Crystal; Space group; Functional; Remark; Result
B4 Co11 Dy3; P6/mmm, hexagonal; r2SCAN; -; "E_hull 36 meV/atom; mass density 9.28 g/cm3; total magnetic moment without the 4f contribution 10.36 μB per formula unit"
Ru3 Si1 Ti2; Cmmm, orthorhombic; HSE06; -; calculated energy band gap 0.00 eV
C6H8O4Zn; P2/c, monoclinic; r2SCAN+rVV10; -; CBM effective mass 3.50 m₀
amorphous Si0.9Ti0.1O1.22N0.52 on 4H-SiC; -; r2SCAN with hybrid band edges; "a learned potential made the glass; this method failed a lab check: barrier for electrons"; conduction-band offset ΔEc (Si0.9Ti0.1O1.22N0.52 relative to 4H-SiC) 1.868 eV
C2H9N5O7; P-1, triclinic; r2SCAN+rVV10 shifted to the HSE06 gap; -; "refractive index at 589 nm for light polarized at 33° to a 1.51; index of refraction at 589 nm for light polarized 40° from the c-axis 2.06; principal refractive index at 589 nm (43° from b) 2.15"
Bi1 I1 Sr2; Imma, orthorhombic; AK13; -; calculated energy band gap 1.49 eV
lutetium sesquiselenide; Ia-3, cubic; r2SCAN; -; calculated energy band gap 2.27 eV
TaW3; Fm-3m; r2SCAN; -; "400–700 nm absorption cross section per volume of a sphere in water in the small-particle limit 12 μm²/μm³; 700–1350 nm absorption cross section per volume of a sphere in water in the small-particle limit 4.4 μm²/μm³"